First-principles data

We ran DFT (r2SCAN) on Hf4PtAg (space group P4/mmm) and found that its K0 is 138 GPa.

We ran r2SCAN+rVV10 on C6H8O6 (space group P21) and found that its K0 is 22 GPa.

When C4H6AgN3O3S (space group P-1) is calculated with r2SCAN+rVV10, the K0 is 20 GPa.

When Ni3Cu2 (space group C2/m) is calculated with DFT (r2SCAN), the K0 is 194 GPa.

We ran DFT (r2SCAN) on CsCl-type LaCd (space group Pm-3m) and found that its K0 is 47 GPa.

When LaRuIrGa2 (space group I-4m2) is calculated with DFT (r2SCAN), the K0 is 122 GPa.

We ran r2SCAN+rVV10 on SrIrGe (space group P4/nmm) and found that its K0 is 38 GPa.

When Cu2InF8 (space group C2/m) is calculated with DFT (r2SCAN), the K0 is 79 GPa.

When ordered HgS0.25Te0.75 (space group Cm) is calculated with Stillinger-Weber (force field), the K0 is 47 GPa.

When BaTeCl (space group C2/m) is calculated with SevenNet-l3i5 (machine-learned potential) (remark: doubtful: it relaxed to a cell whose proportions differ from the given one's by over 8%), the K0 is 18 GPa.

We ran DFT (r2SCAN) on LaYSi (space group I4/mmm) and found that its K0 is 58 GPa.

We ran DFT (r2SCAN) on LaIrO4 (space group P21/c) and found that its K0 is 139 GPa.

We ran DFT (r2SCAN) on CuGaF6 (space group R-3) and found that its K0 is 52 GPa.

We ran DFT (r2SCAN) on Fe4Ni (space group I4/m) and found that its K0 is 185 GPa. Experiment gives Fe0.8Ni0.2 (alloy, ε (hcp), P63/mmc) a bulk modulus of 171.8 GPa (high-pressure phase, extrapolated to zero pressure, diamond-anvil XRD).

When TiTaMn (space group I4mm) is calculated with DFT (r2SCAN), the K0 is 189 GPa.

We ran PET-OMat-S (machine-learned potential) on PtZn3 (space group P4/mmm) and found that its K0 is 94 GPa.